DFT results

According to r2SCAN+rVV10 shifted to the HSE06 gap, monoclinic C12H8Cl2N2 [P21/c] has a long-wavelength index of refraction of 2.02, a high-frequency relative permittivity of 4.07, a n(589 nm) of 2.22, a zero-frequency electronic birefringence Δn(0) of 0.208, a Δn(589 nm) of 0.403 and an Abbe number of 4.7.
At the r2SCAN with HSE06 band edges level, interstitial hydrogen (H_i) in orthorhombic MgSeO4 [Pnma] shows an unpaired-spin count for q = +1 of 0.00, an unpaired-spin count for q = 0 of 1 and an unpaired-spin count for q = -1 of 0.00.
At the r2SCAN+rVV10 level, Pnma PtSi(011) on Cmcm Ta3N5(001) shows a shortest film–substrate distance of 1.75 Å and an interfacial dipole of 1.83 eV.
According to DFT (r2SCAN), orthorhombic YSb3O9 [Cmcm] has a r2SCAN gap without SOC of 2.45 eV.
According to r2SCAN+rVV10, monoclinic SrBiBS4 [C2/m] has an absolute value of the nuclear quadrupole coupling constant of bismuth of 478 MHz, a highest zero-field quadrupole resonance frequency of the Bi nuclei of 77.8 MHz, a boron electric field gradient (Vzz) of 2.90 ×10²¹ V/m², an EFG asymmetry (B) of 0.00, an absolute value of the nuclear quadrupole coupling constant of boron of 2.84 MHz and a highest zero-field quadrupole resonance frequency of the B nuclei of 1.42 MHz.
According to DFT (r2SCAN), tetragonal WMnPt14 [P4/mmm] has a V/N of 15.2 Å³/atom.
According to r2SCAN shifted to the HSE06 gap, Be2TeSe [I-42d] has a long-wavelength index of refraction of 2.51, a high-frequency relative permittivity of 6.28, a n(589 nm) of 2.62, a zero-frequency electronic birefringence Δn(0) of 0.003, a Δn(589 nm) of 0.003 and an Abbe number of 18.
According to DFT (r2SCAN), orthorhombic Nb3RhC [Cmcm] has a plasma energy of 3.53 eV, a vF,rms of 3.07 ×10⁵ m/s, a product of resistivity and mean free path of 13.2 ×10⁻¹⁶ Ω m², a plasma frequency along the direction where it is lowest of 3.29 eV, an ωp,max of 3.69 eV and a ρλ product along the best axis of 12.3 ×10⁻¹⁶ Ω m².
According to r2SCAN+rVV10, rhombohedral SrThP2 [R-3m] has a valence-band separation Ev1 − Ev2 of 0.00 eV.
According to r2SCAN+rVV10, monoclinic RaAm2Si2S8 [Cc] has a ΔE_hull of 18 meV atom⁻¹, a cohesive energy (E_coh) of 4.70 eV/atom, a density of 5.31 g cm⁻³ and a heat of formation with spin-orbit effects included of -1.550 eV/atom.
At the r2SCAN+rVV10 with HSE06 band edges level, Fd-3m Ge(110) on I4mm Pb2ZrTiO6(110) [perovskite (100)], fit 3 shows a valence band discontinuity ΔEv (positive if higher in the film) of 2.66 eV.
According to DFT (r2SCAN), orthorhombic LaMn2C3 [Cmcm] has a density of states at the Fermi level of 0.25 per eV per atom.
At the r2SCAN+rVV10 level, trigonal CoPd2Te6 [P-31m] shows a plasma energy of 4.31 eV, a vF,rms of 7.17 ×10⁵ m/s, a product of resistivity and mean free path of 20.6 ×10⁻¹⁶ Ω m², a plasma frequency along the direction where it is lowest of 3.80 eV, an ωp,max of 4.55 eV and a ρλ product along the best axis of 18.9 ×10⁻¹⁶ Ω m².
According to DFT (r2SCAN), amorphous Hf56Zr19Ta16Al9 oxide (remark: a learned potential made the glass) has an ε(0) of 20.250.
According to PBEsol+DMFT at 600 K with no U on the anions, paramagnetic, at long wavelengths, monoclinic CaFeTeO6 [C2] (double counting: following, bands: pbesol, kelvin: 600, wavelength: 633) has a long-wavelength refractive index from DMFT of 2.261.
According to r2SCAN+rVV10, a-Te-Ge-Sb (28 at.% Ge and 9 at.% Sb, balance Te) (remark: a learned potential made the glass; this method failed its lab check; its conductivities tend to be low) has a 600 K thermal conductivity by the Allen-Feldman (AF) method of 0.144 W/m-K.